| crystal | space group | functional | remark | result |
|---|---|---|---|---|
| Sr₃PbS₄ | P4/mmm | SevenNet-l3i5 (machine-learned potential) | - | cell volume 221.9 Å³; number of atoms in the cell 8 |
| Ni₁₂Ca₂Si₇ | P-6 | r2SCAN meta-GGA | - | unit cell volume 265.0 Å³; number of atoms in the cell 21 |
| CoCuSeTe | R3m | DFT (PBEsol) | - | cell volume V (hexagonal axes, 12 atoms) 201.5 Å³ |
| BiMgLi₂ | P4/mmm | RPBE | - | unit-cell volume 88.56 Å³; number of formula units Z 1 |
| MoWN₂ | P3m1 | DFT (PBEsol) | - | cell volume V 158.4 Å³; number of formula units Z 4 |
| NiPdRu₂SiGe₃ | Cm | HSE06 hybrid DFT | - | volume of the unit cell 456.6 Å³; number of atoms in the cell 32; volume per atom 14.27 Å³ |
| VSnRbO₄ | P3 | r2SCAN+rVV10 | - | unit-cell volume 139.0 Å³; number of atoms in the cell 7; volume per atom 19.86 Å³ |
| Ni₄CoFe₅ | P4/m | SevenNet-l3i5 (machine-learned potential) | doubtful: it relaxed to a cell whose proportions differ from the given one's by over 8% | conventional cell volume (10 atoms) 113.2 Å³ |
| GaInAsSb | P3m1 | SevenNet-l3i5 (machine-learned potential) | - | cell volume V 120.6 Å³; number of formula units Z 1; volume per atom 30.15 Å³ |
| Cr₆Ti₅MgGe₆ | Amm2 | r2SCAN meta-GGA | - | unit cell volume (36 atoms) 554.4 Å³ |
| Au₂CaSrP₂ | Imm2 | CAM-B3LYP | - | volume of the unit cell 536.0 Å³; number of atoms in the cell 24 |
| CoCu5 | P4/mmm | r2SCAN meta-GGA | - | unit cell volume 68.43 Å³; number of formula units Z 1 |
| ZnSiPAs | Cc | DFT (PBEsol) | - | unit cell volume (16 atoms) 319.9 Å³ |
| In₆Nb₃Si | C2/m | r2SCAN meta-GGA | - | conventional cell volume 1820 Å³; number of atoms in the cell 80 |
| rock-salt barium telluride | - | PBE+D3 | - | unit cell volume 338.3 Å³; number of atoms in the cell 8 |
| PbC | R-3m | MACE-MPA-0 (machine-learned potential) | doubtful: it relaxed to a cell whose proportions differ from the given one's by over 8% | unit cell volume (hexagonal axes) 273.4 Å³; number of atoms in the cell 12; volume per atom 22.78 Å³ |
| C3N | Cmmm | r2SCAN+rVV10 | - | unit-cell volume 196.0 Å³; number of formula units Z 4 |
| Sc₈C₂N₂Se₃S | C2/m | BEEF-vdW | - | volume of the conventional unit cell 505.1 Å³; number of formula units Z 2; volume per atom 15.78 Å³ |
| wurtzite-derived Zn₂PN₃ | - | r2SCAN meta-GGA | - | unit cell volume (Z = 4) 250.6 Å³; volume per atom 10.44 Å³ |
| CuAl3O5 | P-3m1 | r2SCAN meta-GGA | - | volume of the conventional unit cell (72 atoms) 684.0 Å³ |
| Ir₃AgNiRh | Amm2 | MACE-MPA-0 (machine-learned potential) | - | conventional cell volume (12 atoms) 176.0 Å³ |
| Ti₂CdS₄ | Fd-3m | r2SCAN meta-GGA | - | unit cell volume (Z = 8) 1146 Å³ |
| ZnMg₃S₄ | P-43m | DFT (PBEsol) | - | cell volume 173.2 Å³; number of atoms in the cell 8; volume per atom 21.65 Å³ |
| 14H-silicon carbide | - | PET-OMAD-S (machine-learned potential) | - | conventional cell volume 289.8 Å³; number of formula units Z 14; volume per atom 10.35 Å³ |
| cubic Laves phase Co₂Nb | - | B3LYP | - | unit-cell volume 336.5 Å³; number of formula units Z 8; volume per atom 14.02 Å³ |
| sodium yttrium bromide (Na₃YBr₆) | P-31m | DFT (PBE) | - | volume of the unit cell 351.0 Å³; number of atoms in the cell 10 |
| Zn₃Zr₂Sc | P4/mmm | r2SCAN meta-GGA | - | unit-cell volume 110.1 Å³; number of atoms in the cell 6 |
| Li4Sr3Ge2N6 | C2/m | r2SCAN meta-GGA | - | conventional cell volume 387.0 Å³; number of formula units Z 2; volume per atom 12.90 Å³ |
| Ti₂HfGeO₈ | Cmmm | r2SCAN meta-GGA | - | cell volume 255.7 Å³; number of atoms in the cell 24 |
| AlCuIrTi | F-43m | MS-B86bl | - | unit cell volume 223.4 Å³; number of formula units Z 4 |
| Ni | Fm-3m | DFT-LDA | - | cell volume (4 atoms) 40.17 Å³ |
| InLuOSe₂ | P4/nmm | MS1 | - | volume of the unit cell 208.0 Å³; number of atoms in the cell 10; volume per atom 20.80 Å³ |